Simulation summary

Ag2CaTe2 (space group P-3m1, #164) / r2SCAN+rVV10 / calculated band gap: 1.5 eV
CsORb (space group R-3m, #166) / r2SCAN+rVV10 / formation energy: -1.1 eV/atom
Cs4WTeO6 (space group P3) / DFT-LDA / static dielectric constant: 8
IrSiSm (space group Pnma, #62) / r²SCAN (remark: 4f levels left out) / calculated band gap: 0.0 eV
LiMnO6P (space group P4_2/m, #84), transition: Néel / r2SCAN+U linear response, Monte Carlo / Néel temperature by linear response: 15 K
BeSeTeZn (space group R3m, #160) / GGA-PBEsol / volume: 22 Å³/atom
ordered Ge0.5Si0.5O2 (space group I-4, #82) / GGA-PBEsol / volume: 15 Å³/atom
GeSb4Se8Sn (space group Cm, #8), ultrathin sheet, 2 layers / PET-OMAD-S+D3(BJ) (machine-learned potential) / cleavage energy: 0.7 J/m2